Computed values

[r²SCAN] Ba2RhCuZn6 [Fm-3m]: heat of formation = -0.2 eV/atom
[r²SCAN] Ti4CoSn [P4/mcc]: heat of formation = -0.1 eV/atom
[r²SCAN+U] NiGeTeO6 [P-31c]: heat of formation = -1.4 eV/atom
[r²SCAN] NiPtAu [I4mm]: heat of formation = 0.0 eV/atom
[r²SCAN+rVV10] MnB11S12O54 [P1]: heat of formation = -1.8 eV/atom
[HSE06] BaMgBiH [P3m1]: heat of formation = -0.8 eV/atom
[r²SCAN+rVV10] Tl5SrTiVS8 [P2]: heat of formation = -1.0 eV/atom
[r²SCAN+rVV10] Ag(HF2)F2 [Cmcm]: heat of formation = -1.3 eV/atom